Calculated properties

## low quartz (SiO2), nearest-neighbor Mg_{Si}–F_{i} pair
PBE0 results
remark: Mg_Si–F_i(0) can rearrange into a lower defect; Mg_Si–F_i can rearrange into a lower defect; the host may rearrange around Mg_Si(0); F_i can rearrange into a lower defect
pairing energy (energy cost of separating the pair) for Mg_{Si}⁰ + F_{i}⁰ -> (Mg_{Si}-F_{i})⁰: 1.45 eV

## baddeleyite-type HfO2, nearest-neighbor N_{O}–Sc_{Hf} pair
PBE0 results
remark: N_O–Sc_Hf(+4) has rearranged away from the named sites
pairing energy (energy cost of separating the pair) for N_{O}⁴⁺ + Sc_{Hf}⁰ -> (N_{O}-Sc_{Hf})⁴⁺: 1.85 eV

## HfZrO4 (No. 7), nearest-neighbor Si_{Hf}–Sr_{Hf} pair, modeled as an ordered alloy
HSE06 results
remark: the host may rearrange around Si_Hf–Sr_Hf(0); the host may rearrange around Sr_Hf(+2)
pairing energy (energy cost of separating the pair) for Fermi level at the host's own trapped hole's level: 0.41 eV

## monoclinic ZrO2 (No. 14), nearest-neighbor Hf_{Zr}–Nb_{Zr} pair
r2SCAN results
pairing energy (energy cost of separating the pair) for Hf_{Zr}⁰ + Nb_{Zr}⁺ -> (Hf_{Zr}-Nb_{Zr})⁺: 0.01 eV
pairing energy (energy cost of separating the pair) for Hf_{Zr}⁰ + Nb_{Zr}⁰ -> (Hf_{Zr}-Nb_{Zr})⁰: 0.00 eV
pairing energy (energy cost of separating the pair) for Hf_{Zr}⁰ + Nb_{Zr}⁻ -> (Hf_{Zr}-Nb_{Zr})⁻: 0.01 eV